Computed values

TaZr2S5Se (P3m1), on the lattice of TaMo2S5Se
functional: DFT-LDA
electronic DOS in a window of about ±0.2 eV centered on the Fermi energy: 0.621 states/eV per atom

Ti2O (P42/mnm), on the lattice of Zr2O
functional: OFR2
electronic DOS in a window of about ±0.2 eV centered on the Fermi energy: 0.936 states/eV per atom

SnP (tin monophosphide) (R3m)
functional: rev-vdW-DF2
electronic DOS in a window of about ±0.2 eV centered on the Fermi energy: 0.088 states/eV per atom